DFT results

Formula; Space group; Theory; Result
B4 MgS; -; PBEsol; "volume of the unit cell (Z = 2) 90.09 Å³; volume per atom 22.52 Å³"
NbSnS4; C2/m; PBE+D3(BJ); "conventional cell volume 251.6 Å³; number of atoms in the cell 12"
Zr3CoZn; Cmc21; r2SCAN; volume of the conventional unit cell (80 atoms) 1498 Å³
B2 MgAg; Pm-3m; PBE; "cell volume V 37.40 Å³; number of atoms in the cell 2"
AgTiO(PO4); Pna21; HSE06; "unit cell volume 837.8 Å³; number of formula units Z 8"
Mg2V2O7; C2/m; r2SCAN; "unit cell volume 264.9 Å³; number of formula units Z 2"
LiErS2; R-3m; CHGNet 0.3.0 (machine-learned potential); unit cell volume (hexagonal axes, 12 atoms) 241.1 Å³
Sr3Zn2In; P4/mmm; r2SCAN; "volume of the unit cell 184.3 Å³; number of atoms in the cell 6; volume per atom 30.72 Å³"
LiScIrSb; F-43m; PBEsol; "volume of the unit cell 259.3 Å³; number of atoms in the cell 16"
BaAg2As2; P4/mmm; r2SCAN; volume of the conventional unit cell (5 atoms) 119.1 Å³
Mg2Bi; Fm-3m; r2SCAN; unit cell volume (Z = 4) 353.5 Å³
ScAlO3; C2/m; PBEsol; "cell volume 224.3 Å³; number of formula units Z 4"